## AsC2InTi4 (P-6m2)
r²SCAN+D3(BJ)-ATM results
unit cell volume: 112.1 Å³
number of formula units Z: 1
volume per atom: 14.02 Å³

## Cr2N5W3 (P-6m2)
rSCAN results
remark: doubtful
unit cell volume: 95.97 Å³
number of atoms in the cell: 10

## GeO8Rb2Se2 (R-3m)
SevenNet-l3i5 (machine-learned potential) results
unit cell volume (hexagonal axes, 39 atoms): 629.6 Å³

## Hg2MgTe4Zn (P-4m2)
r²SCAN+rVV10+SOC results
unit cell volume: 259.7 Å³
number of formula units Z: 1

## CdGe2N4Zn (Pc)
HSE results
unit cell volume: 195.6 Å³
number of atoms in the cell: 16

## Ni2SnTb6 (Immm)
r²SCAN results
unit cell volume (36 atoms): 920.5 Å³
volume per atom: 25.57 Å³

## cubic germanium selenide
PET-MAD-S 1.6 (machine-learned potential) results
unit cell volume: 179.3 Å³
number of formula units Z: 4

## K4Si23 clathrate
HSE results
unit cell volume (Z = 2): 1087 Å³